Computed values

BBaBiO4 in Pnma, Ba vacancy (V_Ba) diffusion, ion charge: 2, path: the easiest; HSE06 on a learned potential's paths; migration barrier E_m 2.34 eV
Ir3Nb in Pm-3m, +2.25% biaxial (001) strain at constant perpendicular cell length; r²SCAN (remark: doubtful: differences from other cells or methods may come from unequal k-meshes, smearings or other settings); lowest ω_opt(Γ) (< 0 if imaginary) 113.3 cm⁻¹
Ag2YZn3 in P6/mmm; r²SCAN; reflectivity for light of wavelength 450 nm 41 %; reflectivity for light of wavelength 550 nm 50 %; reflectivity for light of wavelength 633 nm 65 %; reflectivity for light of wavelength 650 nm 66 %
CHf3Ni in Cmcm; r²SCAN; mean Bader effective charge Q_B of Hf 1.42 e; mean Bader effective charge Q_B of Ni -1.98 e; mean Bader effective charge Q_B of C -2.26 e
FrBrCl3 in P1; r2SCAN+rVV10; energy separation between the two highest valence bands 0.04 eV
CdCN3H6I3 in Cc; r2SCAN+rVV10 (remark: without LO-TO splitting); highest optical phonon frequency at Γ 3638 cm⁻¹
CuInSTe in Cc; r²SCAN; hole Fröhlich polaron binding energy 13 meV; Fröhlich polaron binding energy E_p (electron) 4 meV
CMg12NO13Ti3 in P3m1, wavelength: 555, thickness: 200; r²SCAN; polarised reflectance contrast ΔR at 555 nm 11 points